Simulation summary

Calculations on YPdF6 [P-1] with r2SCAN yield a 50 K vibrational entropy of 24.8 J/(mol K), a 100 K vibrational entropy of 69.6 J/(mol K), a 200 K vibrational entropy of 153.6 J/(mol K), a 298 K vibrational entropy of 218.4 J/(mol K), a 600 K vibrational entropy of 346.4 J/(mol K) and a 1000 K vibrational entropy of 445.6 J/(mol K).
Calculations on trigonal PaTiI6 [P-31m] with r2SCAN+U+rVV10 yield a Cv (T = 50 K) of 120.8 J/(mol K), a Cv (T = 100 K) of 168.0 J/(mol K), a Cv (T = 200 K) of 190.4 J/(mol K), a Cv (T = 298 K) of 195.2 J/(mol K), a Cv (T = 600 K) of 198.4 J/(mol K) and a Cv (T = 1000 K) of 199.2 J/(mol K).
Calculations on tetragonal Hf2NiCu3 [P4mm] with r2SCAN yield a convex hull distance ΔE_hull of 44 meV atom⁻¹, a crystal binding energy relative to isolated atoms of 5.08 eV/atom, an electronic DOS g(EF) of 0.31 per eV per atom, a Sommerfeld constant without mass enhancement of 4.38 mJ/(mol K²), a D_calc of 11.49 g/cc and a formation energy E_f calculated with spin–orbit coupling (SOC) of -0.241 eV/atom.
With ab initio molecular dynamics (r2SCAN, at a learned potential's melting point), we obtain for BaPdSn [P21/c] a latent heat of fusion (AIMD) of 60.9 kJ/mol, a volume expansion on melting ΔV/Vs of 5.9 %, a solid-phase volume Vs at the calculated Tm (AIMD) of 31.08 Å3/atom, a density ρ in the molten state at the predicted melting temperature (ab initio MD) of 6.10 g/cc, a mean atomic D_liq at the calculated Tm (ab initio MD) of 1.0 10⁻⁵ cm²/s and an electronic DOS at EF of the melt from ab initio molecular dynamics at the calculated melting temperature of 0.51 per eV and atom.